Calculated properties

TiHf3CaSe8 [R-3m] by r2SCAN+rVV10 => theoretical band-gap energy (incl. SOC) 0.00 eV
Hf7SiO16 [P-1] by HSE06 => theoretical band-gap energy (incl. SOC) 6.13 eV
BiNiLa2 [Pnma] by r2SCAN+rVV10 => theoretical band-gap energy (incl. SOC) 0.00 eV
Pd3IrCa2Sb4 [P-4m2] by r²SCAN => theoretical band-gap energy (incl. SOC) 0.00 eV
InIrHo [P-62m] by r²SCAN (remark: 4f levels left out) => theoretical band-gap energy (incl. SOC) 0.00 eV
MgxZn1−xSiP2 (x = 0.5) [I-42d], disordered solid solution by HSE06 => theoretical band-gap energy (incl. SOC) 2.01 eV, theoretical bowing constant of the band gap -0.07 eV
Ba6Pt2AuBr3 [C2/m] by r2SCAN+rVV10 => theoretical band-gap energy (incl. SOC) 0.00 eV
GaZr2Te [Cmcm] by r2SCAN+rVV10 => theoretical band-gap energy (incl. SOC) 0.00 eV
IrRuNaP2 [I-4m2] by HSE06 => theoretical band-gap energy (incl. SOC) 0.00 eV
Hf5CoZn4 [P4/mmm] by r²SCAN => theoretical band-gap energy (incl. SOC) 0.00 eV
Ag2PtPd3 [P21/m] by r²SCAN => theoretical band-gap energy (incl. SOC) 0.00 eV
BaSrSb [F-43m] by r2SCAN+rVV10 => theoretical band-gap energy (incl. SOC) 0.00 eV
TiGa7Mg15CuAg8S32 [P1] by r2SCANh => theoretical band-gap energy (incl. SOC) 1.94 eV, theoretical density 3.37 g/cm³, energy above the convex hull of competing phases 22 meV atom⁻¹
Y4TaN5 [I4] by HSE06 => theoretical band-gap energy (incl. SOC) 0.00 eV
HgS1−xTex (x = 0.262) [P3221], disordered solid solution by HSE06 => theoretical band-gap energy (incl. SOC) 1.69 eV, theoretical direct band gap 1.82 eV, theoretical bowing constant of the band gap 1.11 eV
Na3CeU3Se8 [R-3m] by r2SCAN+rVV10 => theoretical band-gap energy (incl. SOC) 0.00 eV